{"formula": "Ti2Pd2Sn", "sg": "R-3m, No. 166", "case": "(0001) face, film 4.7 angstroms in thickness", "xc": "r2SCAN+D3(BJ)-ATM", "surface energy [J/m²]": 2.0}
{"formula": "Sc4GaGe3O4", "sg": "P3m1, No. 156", "case": "(11-22) face", "xc": "r2SCAN meta-GGA", "remark": "perhaps lowered by a distortion", "surface energy [J/m²]": 0.9}
{"formula": "Nb2W2Mo3", "sg": "C2/m", "case": "(001) surface, 14.1 Å film", "xc": "r2SCAN meta-GGA", "surface energy [J/m²]": 3.5}
{"formula": "Ti3Fe2Pd", "sg": "P4/mmm, No. 123", "case": "(110) face, film 10.1 angstroms in thickness", "xc": "EAM (force field)", "surface energy [J/m²]": 1.7}
{"formula": "DySI", "sg": "Pmmn, No. 59", "case": "(013) face, terminated by I over S and Dy", "xc": "r2SCAN+rVV10", "surface energy [J/m²]": 0.3}
{"formula": "Ba3Ir4B4", "sg": "I4/mmm", "case": "(001) surface", "xc": "r2SCAN+rVV10", "surface energy [J/m²]": 0.4}
{"formula": "ZnAl2Se4", "sg": "Fd-3m, No. 227", "case": "(111) face, terminated by half a layer of Al over Se", "xc": "r2SCAN meta-GGA", "surface energy [J/m²]": 0.4}
{"formula": "Sc6AsS5", "sg": "C2/m, No. 12", "case": "(10-1) face, terminated by Sc6AsS5 over Sc6AsS5", "xc": "r2SCAN meta-GGA", "surface energy [J/m²]": 0.7}